We ran VASP (mBJ) on a 14 µm thick 3C-BP layer doped at 2 × 10¹⁵ cm⁻³ (remark: an upper limit) and found that its log10 of the tunnelling current at breakdown is -20 A/cm².

When 6 µm of 3C-C, doped to 5e16 cm⁻³ is calculated with VASP (PBE) (remark: an upper limit), the log10 of the tunnelling current at breakdown is -20 A/cm².

When a 2H-AlGaN2 film 20 microns thick doped at 1.8 x 10^16 cm^-3 is calculated with Band-to-band tunnelling model with HSE06 gap and PBE momentum matrix elements, the log10 of the tunnelling current at breakdown is -14.4 A/cm².

We ran VASP (PBE) on a 4 µm thick 3C-SiC layer doped at 7 × 10¹⁵ cm⁻³ (remark: an upper limit) and found that its log10 of the tunnelling current at breakdown is -20 A/cm².